Computed values

(100) antiperovskite InLa<sub>3</sub>O surface (Pm-3m, No. 221) by DFT-r2SCAN (remark: on the La2O side of (100), next to In and La) → N<sub>2</sub> dissociation barrier relative to the adsorbed molecule at the r2SCAN level 1.18 eV, E<sub>TS</sub> for N<sub>2</sub> dissociation in r2SCAN -1.490 eV